Computed values

Formula  Space group  Method  Result
ScHfCu  C2/m  r²SCAN  cell volume V 227.4 Å³; number of atoms in the cell 12
lanthanum zirconium antimonide LaZrSb  P4/nmm, no. 129  r2SCAN+rVV10  unit cell volume (6 atoms) 168.5 Å³
Ho6IrAu2  P-62m  r²SCAN  volume of the conventional unit cell (Z = 1) 224.9 Å³
MgLa2CoAg  P4/mmm  MACE-MPA-0 (machine-learned potential)  conventional cell volume (5 atoms) 137.0 Å³
palladium copper antimonide PdCuSb4  P4/mmm, no. 123  TM  volume of the conventional unit cell (6 atoms) 137.3 Å³; volume per atom 22.88 Å³
η-AuSn4  Ccce  MACE-MPA-0 (machine-learned potential)  unit cell volume (Z = 4) 524.1 Å³
V-W-Mo compound V3W6Mo2  C2/m, no. 12  r²SCAN  volume of the conventional unit cell (Z = 2) 332.9 Å³
Cd3W(H2PO3)8·4H2O  P1, no. 1  r2SCAN+rVV10  unit cell volume (Z = 1) 640.0 Å³; volume per atom 10.00 Å³